Calculations on Co3Fe4 (0001) (R-3m) (film thickness 11.3 Å) with PBEsol+DMFT yield a largest screened d-shell local moment in the paramagnetic phase of 2.813 μB and a largest instantaneous d-shell magnetic moment of 2.930 μB.
With PBEsol+DMFT, we obtain for substitutional B on the O site (B_O) in η-carbide-type Cu2Ti4O (1-in-4 replacement) a largest screened d-shell local moment in the paramagnetic phase of 0.439 μB and a largest instantaneous d-shell magnetic moment of 1.696 μB.
With PBEsol+DMFT, we obtain for a neutral Fe vacancy (V_Fe) in PtFeMnTi (F-43m) (32-atom supercell) a largest screened d-shell local moment in the paramagnetic phase of 3.633 μB and a largest instantaneous d-shell magnetic moment of 3.772 μB.
With PBEsol+DMFT, we obtain for FeCaBa2O6 (Fm-3m) a largest screened d-shell local moment in the paramagnetic phase of 2.633 μB and a largest instantaneous d-shell magnetic moment of 2.943 μB.
Calculations on NiTaB (Cmcm) (under 2 GPa pressure) with PBEsol+DMFT yield a largest screened d-shell local moment in the paramagnetic phase of 0.067 μB, a largest instantaneous d-shell magnetic moment of 1.043 μB and a quasiparticle mass renormalization of 1.194.
Calculations on AlCo2Sc (Pm-3m) with PBEsol+DMFT yield a largest screened d-shell local moment in the paramagnetic phase of 0.163 μB, a largest instantaneous d-shell magnetic moment of 1.376 μB and a quasiparticle mass renormalization of 1.483.
With PBEsol+DMFT, we obtain for Pt3Ir2Co (Cmmm) a largest screened d-shell local moment in the paramagnetic phase of 1.182 μB, a largest instantaneous d-shell magnetic moment of 1.781 μB and a quasiparticle mass renormalization of 1.573.
Calculations on MnPd7 (R-3m) with PBEsol+DMFT yield a largest screened d-shell local moment in the paramagnetic phase of 4.162 μB and a largest instantaneous d-shell magnetic moment of 4.232 μB.